DFT results

A (110)-oriented surface of ordered Mg0.25Cd0.25Zn0.5Te in I-42m (Zn2Te2 termination above MgCdTe2 and, on the other side, MgCdTe2 termination above Zn2Te2) was studied in r²SCAN+rVV10, where its avg. surface energy γ_s equals 0.42 J m⁻² and its azimuthally averaged mean surface stress (tensile > 0) equals 0.3 N/m.
LiCu2BiS4 in I-42m (+0.75% biaxial strain in the (001) plane) was studied in HSE06 hybrid DFT (remark: doubtful), where its calculated band gap E_g equals 0.3 eV.
An O self-interstitial (O_i) in Mg3TeO6 in R-3 (growth conditions giving the lowest defect formation energy) was studied in r²SCAN with HSE06 band edges, where its formation energy with the Fermi level at midgap equals 3.38 eV.
Within r2SCAN meta-GGA, a (001)-oriented surface of orthorhombic MgSiO3 perovskite (2 O termination above O) is found to have an occupied surface-state energy referenced to the valence band top of 0.50 eV, a surface LUMO depth below the bulk conduction band minimum of 1.06 eV and a mean in-plane tensile surface stress of -5.9 N/m.
Sr3Ga3NbSi2O14 in P321 was studied in r2SCAN meta-GGA (remark: signs depend on the cell's orientation), where its r11 Pockels coefficient equals 0.32 pm/V and its r41 Pockels coefficient equals 0.17 pm/V.
Within r2SCAN meta-GGA, BaLa2Mg2In2 in R-3m is found to have an unscreened intraband plasma energy of 1.13 eV, an unscreened plasma energy (minimum over polarisation directions) of 0.71 eV, a lowest bulk plasmon energy of 10.28 eV, a LSPR quality factor −ε′/ε″ (λ = 633 nm) of 0.13, an α_s (opaque sample) of 43 % and a daylight transmission at 10 nm thickness of 23 %.
hexagonal BeO(10-10) with a zircon-type TaBO4(110) overlayer was studied in r²SCAN+rVV10, where its work of separation per unit area equals 0.57 J m⁻², its shortest interfacial contact distance equals 1.87 angstrom and its interfacial dipole energy equals -1.47 eV.
Al on Sn's site in MgSnSb2 in I-42d was studied in r²SCAN+rVV10 with HSE06 band edges, where its (0/−1) defect level above the top of the valence band equals 0.02 eV and its (0/−1) defect level below the bottom of the conduction band equals 1.00 eV.
Within r2SCAN meta-GGA, the 121Sb Mössbauer spectrum of V12AlSb3 in Pmmm is found to have a mean IS (vs. InSb) of 3.46 mm/s.
Within r2SCAN meta-GGA, electron self-trapping in Mg2HfO4 in C2/m is found to have an E_ST of 0.19 eV, an E_c − E_t of 1.24 eV, a strain energy of the distorted lattice of 1.05 eV and a hopping barrier of 0.09 eV.
TiTa3Mo4 in P4/mmm was studied in r2SCAN meta-GGA, where its electron occupation of the 3d subshell per titanium atom equals 2.8, its occupied Ti 3d band center relative to the Fermi level equals -1.34 eV, its electron occupation of the 5d subshell per tantalum atom equals 3.9, its occupied Ta 5d band center relative to the Fermi level equals -2.02 eV, its electron occupation of the 4d subshell per molybdenum atom equals 5.4 and its occupied Mo 4d band center relative to the Fermi level equals -1.87 eV.
Within DFT (PBEsol), CdInGaSe2Te2 in C2 (under 1 GPa) is found to have a lowest zone-center optical phonon frequency (negative if imaginary) of 47.78 cm^-1.